First-principles data

Within r²SCAN+rVV10, C28H26FeN4O18 in P-1 is found to have an energy above hull of 178 meV/atom, a cohesive energy of 5.12 eV/atom, a states at Fermi level of 0.11 per eV per atom, an unenhanced Sommerfeld coefficient of 20.8 mJ/(mol K²) and a density of 1.86 g/cm³.
AgZnIn4 in P4/mmm was studied in r²SCAN, where its energy above hull equals 0.0 meV/atom, its cohesive energy equals 2.37 eV/atom, its states at Fermi level equals 0.36 per eV per atom, its unenhanced Sommerfeld coefficient equals 5.10 mJ/(mol K²) and its density equals 7.40 g/cm³.
Within PBEsol+DMFT, ZrNbW2C2 in Pm is found to have an electronic heat capacity coefficient γ of 6.072 mJ/(mol K²).
Within r²SCAN+rVV10, γ-GeSe in P6_3mc is found to have a vibrational entropy (50 K) of 10.2 J/(mol K), a vibrational entropy (100 K) of 29.2 J/(mol K), a vibrational entropy (200 K) of 57.8 J/(mol K), a vibrational entropy (298 K) of 76.4 J/(mol K), a vibrational entropy (600 K) of 110.6 J/(mol K) and a vibrational entropy (1000 K) of 135.8 J/(mol K). As measured, GeSe (Pnma) has a standard entropy of 79.64 J/(mol K) (298.15 K).
Within r²SCAN+rVV10, Pd(SO4)2 in C2/m is found to have an isochoric heat capacity (50 K) of 31 J/(mol K), an isochoric heat capacity (100 K) of 69 J/(mol K), an isochoric heat capacity (200 K) of 131 J/(mol K), an isochoric heat capacity (298 K) of 173 J/(mol K), an isochoric heat capacity (600 K) of 234 J/(mol K) and an isochoric heat capacity (1000 K) of 257 J/(mol K).
RhCuAg in P4/nmm was studied in r²SCAN, where its energy above hull equals 70 meV/atom, its cohesive energy equals 4.00 eV/atom, its states at Fermi level equals 0.60 per eV per atom, its unenhanced Sommerfeld coefficient equals 4.29 mJ/(mol K²) and its density equals 10.71 g/cm³.
Within r²SCAN+rVV10, SrYScTe4 in P2/m is found to have an isochoric heat capacity (50 K) of 81.9 J/(mol K), an isochoric heat capacity (100 K) of 137.2 J/(mol K), an isochoric heat capacity (200 K) of 163.8 J/(mol K), an isochoric heat capacity (298 K) of 169.4 J/(mol K), an isochoric heat capacity (600 K) of 173.6 J/(mol K) and an isochoric heat capacity (1000 K) of 174.3 J/(mol K).
Within PBEsol+DMFT, ZrMoWN3 in Imm2 is found to have an electronic heat capacity coefficient γ of 6.996 mJ/(mol K²).
Within r²SCAN, ordered Ta0.5Nb0.5VNi in Amm2 is found to have an energy above hull of 16 meV/atom, a cohesive energy of 5.70 eV/atom, a states at Fermi level of 0.85 per eV per atom, an unenhanced Sommerfeld coefficient of 6.03 mJ/(mol K²), a density of 9.90 g/cm³ and a formation energy with spin-orbit coupling of -0.195 eV/atom.
Within r²SCAN+rVV10, NaGdCl4 in P-1 is found to have an isochoric heat capacity (50 K) of 51.6 J/(mol K), an isochoric heat capacity (100 K) of 102.0 J/(mol K), an isochoric heat capacity (200 K) of 133.8 J/(mol K), an isochoric heat capacity (298 K) of 142.2 J/(mol K), an isochoric heat capacity (600 K) of 147.6 J/(mol K) and an isochoric heat capacity (1000 K) of 148.8 J/(mol K).
SrCo4Sb12 in Im-3 was studied in r²SCAN, where its energy above hull equals 44 meV/atom, its cohesive energy equals 3.23 eV/atom, its states at Fermi level equals 0.33 per eV per atom, its unenhanced Sommerfeld coefficient equals 13.3 mJ/(mol K²), its density equals 7.66 g/cm³ and its formation energy with spin-orbit coupling equals -0.212 eV/atom.
Within r²SCAN, Na2LiAlF6 in P21/c is found to have an isochoric heat capacity (50 K) of 30 J/(mol K), an isochoric heat capacity (100 K) of 90 J/(mol K), an isochoric heat capacity (200 K) of 169 J/(mol K), an isochoric heat capacity (298 K) of 204 J/(mol K), an isochoric heat capacity (600 K) of 236 J/(mol K) and an isochoric heat capacity (1000 K) of 244 J/(mol K).
Within r²SCAN, K2Zn(NH2)4 in P-1 is found to have an isochoric heat capacity (50 K) of 51 J/(mol K), an isochoric heat capacity (100 K) of 108 J/(mol K), an isochoric heat capacity (200 K) of 177 J/(mol K), an isochoric heat capacity (298 K) of 216 J/(mol K), an isochoric heat capacity (600 K) of 268 J/(mol K) and an isochoric heat capacity (1000 K) of 302 J/(mol K).
Mn2PtAuSb2 in R3m was studied in r²SCAN, where its energy above hull equals 15 meV/atom, its cohesive energy equals 3.86 eV/atom, its states at Fermi level equals 0.20 per eV per atom, its unenhanced Sommerfeld coefficient equals 2.82 mJ/(mol K²), its density equals 9.82 g/cm³ and its formation energy with spin-orbit coupling equals -0.424 eV/atom.
Within r²SCAN, Sc2InGa in P4/mmm is found to have an energy above hull of 28 meV/atom, a cohesive energy of 3.92 eV/atom, a states at Fermi level of 0.60 per eV per atom, an unenhanced Sommerfeld coefficient of 5.68 mJ/(mol K²) and a density of 5.58 g/cm³.
Sr5In2Bi in I4/mcm was studied in r²SCAN, where its energy above hull equals 18 meV/atom, its cohesive energy equals 2.66 eV/atom, its states at Fermi level equals 0.42 per eV per atom, its unenhanced Sommerfeld coefficient equals 7.92 mJ/(mol K²), its density equals 4.70 g/cm³ and its formation energy with spin-orbit coupling equals -0.647 eV/atom.
Within r²SCAN, La2Ir3ZnGa4 in P-4m2 is found to have an energy above hull of 67 meV/atom, a cohesive energy of 4.92 eV/atom, a states at Fermi level of 0.71 per eV per atom, an unenhanced Sommerfeld coefficient of 16.6 mJ/(mol K²), a density of 10.43 g/cm³ and a formation energy with spin-orbit coupling of -0.705 eV/atom.
Within r²SCAN, MgHfIr2 in P4/mmm is found to have an energy above hull of 43 meV/atom, a cohesive energy of 6.45 eV/atom, a states at Fermi level of 0.11 per eV per atom, an unenhanced Sommerfeld coefficient of 1.00 mJ/(mol K²), a density of 15.25 g/cm³ and a formation energy with spin-orbit coupling of -0.853 eV/atom.
Y2Ni3AuGa4 in P-4m2 was studied in r²SCAN, where its energy above hull equals 55 meV/atom, its cohesive energy equals 4.31 eV/atom, its states at Fermi level equals 0.55 per eV per atom, its unenhanced Sommerfeld coefficient equals 13.0 mJ/(mol K²), its density equals 8.21 g/cm³ and its formation energy with spin-orbit coupling equals -0.621 eV/atom.
InVO4 in Pnc2 was studied in r²SCAN, where its vibrational entropy (50 K) equals 6.0 J/(mol K), its vibrational entropy (100 K) equals 25.2 J/(mol K), its vibrational entropy (200 K) equals 69.6 J/(mol K), its vibrational entropy (298 K) equals 109.2 J/(mol K), its vibrational entropy (600 K) equals 196.8 J/(mol K) and its vibrational entropy (1000 K) equals 268.8 J/(mol K).
Within PBEsol+DMFT, V3WFe2 in P4/mmm is found to have an electronic heat capacity coefficient γ of 26.772 mJ/(mol K²).
Within r²SCAN, NaMnHfS3 in P21/m is found to have an energy above hull of 84 meV/atom, a cohesive energy of 4.69 eV/atom, a states at Fermi level of 0.18 per eV per atom, an unenhanced Sommerfeld coefficient of 2.46 mJ/(mol K²), a density of 4.70 g/cm³ and a formation energy with spin-orbit coupling of -1.429 eV/atom.
CsFe2Se3 in Cmcm was studied in r²SCAN+rVV10, where its vibrational entropy (50 K) equals 43.8 J/(mol K), its vibrational entropy (100 K) equals 100.8 J/(mol K), its vibrational entropy (200 K) equals 183.6 J/(mol K), its vibrational entropy (298 K) equals 238.8 J/(mol K), its vibrational entropy (600 K) equals 340.2 J/(mol K) and its vibrational entropy (1000 K) equals 415.8 J/(mol K).
GeSi2 in C2/m was studied in r²SCAN, where its lowest optical phonon at the zone centre (negative if imaginary) equals 110.9 cm⁻¹, its mean linear thermal expansion coefficient at 300 K equals 3.491 10⁻⁶/K, its mean Grüneisen parameter at 300 K equals 0.564, its heat capacity at constant pressure at 300 K equals 62.55 J/(mol K) and its entropy at 298.15 K equals 68.70 J/(mol K).